Computed values

Zn4V2O9 (P-3c1) / r²SCAN / ratio of bulk to shear moduli (K/G): 3.32 / v_l: 6.60 km s⁻¹ / S-wave velocity V_S: 3.06 km s⁻¹ / average sound speed v_avg: 3.44 km s⁻¹ / Debye temperature T_D: 475 K / glass limit of κ_lat: 1.5 W/m·K
Cd2Sb2O7 (Fd-3m) / r²SCAN / mean force-constant self-term for Cd: 114 N/m / mean force-constant self-term for Sb: 600 N/m / mean force-constant self-term for O: 230 N/m
Bi2AlCrO6 (R3) / r2SCAN+U / ratio of bulk to shear moduli (K/G): 1.81 / v_l: 5.29 km s⁻¹ / S-wave velocity V_S: 2.98 km s⁻¹ / average sound speed v_avg: 3.32 km s⁻¹ / Debye temperature T_D: 437 K / glass limit of κ_lat: 1.2 W/m·K
Pu2O2S (P-3m1) / r²SCAN / C11: 162 GPa / C12: 84.3 GPa / C13: 67.5 GPa / C33: 174 GPa / C44: 69.0 GPa / C14: -4.4 GPa
La3RhPd2InSn2 (Amm2) / r²SCAN / real part of the dielectric constant at a wavelength of 633 nm: 2.5 / imaginary part of the dielectric function at 633 nm: 18
CaFeOTe (P21/m), -2% biaxial strain in the (001) plane / HSE / computed electronic band gap: 2.50 eV
AlB2-type TiB2 (P6/mmm), +1.12% shear strain between [1-100] and [11-20] / r2SCAN+rVV10 / density of states within about 0.2 eV of the Fermi energy: 0.128 states/eV per atom / E_strain: 1.029 meV atom⁻¹ / τ: 3.466 GPa
Y3RhPt2Ga2Sn (Amm2) / r²SCAN / 4s orbital population per Ga atom (occupied states): 1.2 / normalized first moment of the occupied Ga 4s projected density of states about E_F: -6.49 eV / 4p orbital population per Ga atom (occupied states): 2.2 / normalized first moment of the occupied Ga 4p projected density of states about E_F: -2.60 eV / 5s orbital population per Sn atom (occupied states): 1.3 / normalized first moment of the occupied Sn 5s projected density of states about E_F: -7.83 eV
Sc2HfTiN4 (P2/m) / r²SCAN / average Sc Bader charge: 1.79 e / average Hf Bader charge: 2.21 e / average Ti Bader charge: 1.86 e / average N Bader charge: -1.91 e
BiHfSe (P3m1) / r2SCAN+rVV10 / principal component of the electric field gradient at the bismuth site: -76.6 ×10²¹ V/m² / EFG asymmetry parameter η at the Bi site: 0.00 / magnitude of C_Q(Bi): 781 MHz / maximum bismuth nuclear quadrupole resonance (NQR) frequency: 130 MHz / principal component of the electric field gradient at the hafnium site: -7.93 ×10²¹ V/m² / EFG asymmetry parameter η at the Hf site: 0.00
orthorhombic SiS2 / r2SCAN+rVV10 / c-axis hole mass m_h,c: 1.2 m₀ / hole effective mass along a: 1.4 m₀ / hole effective mass along b: 7.9 m₀
V6CrCo (Cmmm) / r²SCAN / ⟨μ_spin(Co)⟩ within atomic spheres: 0.35 μ_B
Mg2InPN4 (Pmn21), nitrogen-site vacancy, site 4b at 0.21 0.82 0.1 / r2SCAN with HSE06 band edges / charge-state transition level (3+/2+) referenced to the VBM: 0.43 eV / charge-state transition level (3+/2+) under the CBM: 2.79 eV / charge-state transition level (2+/1+) referenced to the VBM: 0.54 eV / charge-state transition level (2+/1+) under the CBM: 2.68 eV / charge-state transition level (1+/0) referenced to the VBM: 2.39 eV / charge-state transition level (1+/0) under the CBM: 0.83 eV
TiWB2 (Amm2), neutral tungsten antisite on the titanium site, 28-atom cell, from the pure elements / HSE (remark: doubtful: it includes the strain energy of another functional's geometry) / ΔE_f: 1.58 eV
Ce2Ru2Sn (Cmmm) / r²SCAN / ρλ figure of merit along the worst transport axis: 35.9 ×10⁻¹⁶ Ω m²
Ga2SeS2 (Cc) / r²SCAN / energy above the convex hull: 10 meV atom⁻¹ / E_coh: 3.59 eV atom⁻¹ / D_calc: 4.07 g cm⁻³
Ti2O3 (Immm) / r²SCAN / D_calc: 4.54 g cm⁻³ / energy above the lowest-energy combination of other phases: -17 meV atom⁻¹ / E_coh: 6.74 eV atom⁻¹ / density of states at the Fermi level: 0.50 per eV per atom; vs expt.: Ti2O3 (R-3c): cohesive energy 6.7 eV per atom (heat of atomization of crystalline solid); Ti2O3 (corundum, R-3c): density 4.574 g/cm³ (298 K, X-ray diffraction)
La2Pt3Al4Sn (P-4m2) / r²SCAN / enthalpy of formation: -1.04 eV atom⁻¹
Ti3VIn2N2 (P3m1) / r²SCAN / D_calc: 6.69 g cm⁻³
HfSi2 on GaSb (100) / r²SCAN / interfacial energy: 0.74 J m-2
K2CdSn (Cmcm) / r²SCAN / modulus of elasticity in shear: 9.0 GPa / Young modulus: 22.5 GPa / Poisson's ratio ν: 0.25 / D_calc: 3.39 g cm⁻³ / bulk modulus: 15.2 GPa / A^U: 1.2
CrIr2MoO10 (Pc) / r²SCAN / D_calc: 7.71 g cm⁻³ / E_coh: 5.08 eV atom⁻¹ / density of states at the Fermi level: 0.249 per eV per atom
CaScZn17 (R3m) / r²SCAN / ρλ figure of merit along the worst transport axis: 23.9 ×10⁻¹⁶ Ω m²
CaAg4 (I4/m) / r²SCAN / mean Ca Bader volume: 12.9 Å^3 / mean Ag Bader volume: 21.3 Å^3